Simulation summary

| formula | space group | system | functional | remark | result | experiment |
|---|---|---|---|---|---|---|
| HfTiFe2Ir2Al2 | No. 115 | - | r²SCAN | - | energy above hull 33 meV/atom; cohesive energy 5.97 eV/atom; density 11.65 g/cm³; formation energy with spin-orbit coupling -0.741 eV/atom | - |
| potassium hexafluoronickelate(IV) | No. 225 | - | r²SCAN+U | - | volume 14 Å³ per atom | - |
| MnOSe | No. 62 | - | r²SCAN+rVV10 | - | exfoliation energy 22.3 meV/Å²; exfoliation energy 65 meV/atom; layer ionisation energy 5.59 eV; layer electron affinity 5.34 eV | - |
| Ba4RuO6 | R-3c | - | r²SCAN | - | energy of formation -2.5 eV per atom | - |
| YSc3Rh2 | No. 26 | - | r²SCAN | - | plasma frequency 1.96 eV; rms Fermi velocity 1.84 ×10⁵ m/s; resistivity times mean free path 25.5 ×10⁻¹⁶ Ω m²; lowest plasma frequency 1.75 eV; highest plasma frequency 2.15 eV; resistivity times mean free path along best axis 21.6 ×10⁻¹⁶ Ω m² | - |
| Rb2CmO3 | C2/m | - | r²SCAN | - | formation energy with spin-orbit coupling -2.236 eV/atom; states at Fermi level with spin-orbit coupling 0.58 per eV per atom | - |
| Ti2GeO6 | No. 136 | CB electrons | r²SCAN+SOC | - | Seebeck coefficient at 600 K (doping 1e+18 per cm³) -661 μV/K; Seebeck coefficient at 600 K (doping 1e+19 per cm³) -463 μV/K; Seebeck coefficient at 600 K (doping 1e+20 per cm³) -269 μV/K; Seebeck coefficient at 600 K (doping 1e+21 per cm³) -104 μV/K | - |
| LiRh2Si | Fm-3m | - | MS1 | - | density of states within about 0.2 eV of the Fermi level 0.221 states/eV per atom; mean Fermi velocity 9.765 10⁵ m/s | - |
| CsCuZrS3 | No. 63 | - | r²SCAN | - | volume 24 Å³ per atom | - |
| crystalline Mo3YC4 on a-ZrO2, with 2 interfacial O atoms per nm² | - | - | r²SCAN with HSE06 band edges | a learned potential made the glass; doubtful | hole barrier 4.064 eV | - |
| HfRuSi | No. 189 | - | PBEsol+DMFT | - | largest lasting moment of a d shell in the paramagnet 0.057 μB; largest instantaneous moment of a d shell 1.472 μB; mass enhancement of the quasiparticles 1.072 | - |
| AuTaO4 | No. 14 | - | r²SCAN | - | net moment 0.0 μB per atom | - |
| C12H6F2N2O4Zn | No. 43 | - | r²SCAN+rVV10 | - | electron mass (along c) 5.5 m_e; electron mass (along a) 17 m_e; electron mass (along b) 18 m_e | - |
| Zr2IrPd5 | P4/mmm | (111) surface | r²SCAN | - | surface energy 2.1 J/m² | - |
| Li2CaHfF8 | No. 82 | at 300 K | r²SCAN | - | lattice thermal conductivity (a) 3.8 W/(m K); lattice thermal conductivity (b) 3.8 W/(m K); lattice thermal conductivity (c) 4.2 W/(m K) | - |
| La2MnIr4As3 | No. 115 | - | SevenNet-l3i5 (machine-learned potential) | not the ground state | elastic constant C44 38.20 GPa; Poisson's ratio (Hill average) 0.375; longitudinal speed of sound in a polycrystal 3.893 km/s; transverse speed of sound in a polycrystal 1.743 km/s; elastic Debye temperature 219.7 K | - |
| PdSiTe4 | No. 36 | - | r²SCAN+rVV10 | - | states at the Fermi level per eV per atom of its element (Pd 4d) 0.24; states at the Fermi level per eV per atom of its element (Si 3p) 0.073; states at the Fermi level per eV per atom of its element (Te 5s) 0.016; states at the Fermi level per eV per atom of its element (Te 5p) 0.31 | - |
| Sr2Pd2Al | No. 43 | - | r²SCAN | - | width of hyperbolic range 0.00 eV; mean interband ε2 from 800 to 2500 nm 40 | - |
| K2TlAlO4 | I-4 | - | r²SCAN | - | field gradient Vzz (O) 8.47 ×10²¹ V/m²; field gradient's asymmetry (O) 0.19; quadrupole coupling size (O) 5.24 MHz; highest NQR line (O) 1.56 MHz | - |
| gold(I) sulfide | No. 224 | - | r²SCANh | - | calculated least direct gap 2.96 eV; density 9.62 g/cm³; energy above competing phases -59 meV/atom | density 11 g/cm³ (cubic, 298 K) |
| HfZrTiSnS8 | No. 10 | - | HSE | - | calculated band gap 0.8 eV | - |
| CrSn2 | No. 180 | - | TASK | not the ground state | density of states within about 0.2 eV of the Fermi level 0.474 states/eV per atom; spin polarisation near the Fermi level 16.08 %; largest spin moment on one atom 4.177 μB | - |
| (001) BaBi3O4SeBr surface | No. 129 | - | r²SCAN | - | surface energy 0.3 J/m² | - |
| Ag4Cl3Br | No. 121 | -0.75% uniaxial strain along [001] | r²SCAN | - | volume 28 Å³ per atom | - |
| In2TeSe2 | No. 109 | Se vacancy (V_Se) | r²SCAN+rVV10 with HSE06 band edges | - | zero phonon line (hole capture at charge -1) 1.84 eV; relaxation energy (hole capture at charge -1) 0.53 eV; mean phonon energy (hole capture at charge -1) 13 meV; lower bound on the Huang Rhys factor (hole capture at charge -1) 40.1; classical barrier to nonradiative capture (hole capture at charge -1) 0.83 eV; emission peak if radiative (hole capture at charge -1) 1.32 eV | - |
| (011) VPd2 surface | No. 71 | Pd termination above V | r²SCAN | - | moment within spheres of topmost atoms (V) 1.86 μB | - |
| Y2Pt4GaAl3 | No. 115 | - | r²SCAN | - | electrons per atom (filled shells, Y 4d) 1.9; band centre from the Fermi level (filled shells, Y 4d) -2.66 eV; electrons per atom (filled shells, Pt 5d) 9.0; band centre from the Fermi level (filled shells, Pt 5d) -4.00 eV; electrons per atom (filled shells, Ga 4s) 1.1; band centre from the Fermi level (filled shells, Ga 4s) -7.11 eV | - |
| Cs2MnICl6 | No. 139 | - | r²SCAN+U+rVV10 | - | calculated band gap 0.8 eV | - |
| MgGeTeO6 | P312 | - | GGA-PBEsol | doubtful | hole mass (harmonic mean over directions) 2.934 m_e | - |
| Pb2BiUO8 | Cmmm | - | r²SCAN | - | calculated band gap 0.0 eV | - |
| calcium-ferrite-type CaGa2O4 | No. 62 | at 300 K | r²SCAN | - | lattice thermal conductivity within one 100 nm grain (a) 4.6 W/(m K); lattice thermal conductivity within one 100 nm grain (b) 8.5 W/(m K); lattice thermal conductivity within one 100 nm grain (c) 4.5 W/(m K) | - |
| Mg2IrP | No. 38 | - | r²SCAN | - | electrons per atom (filled shells, Ir 5d) 8.4; band centre from the Fermi level (filled shells, Ir 5d) -2.89 eV; electrons per atom (filled shells, P 3p) 4.2; band centre from the Fermi level (filled shells, P 3p) -4.31 eV | - |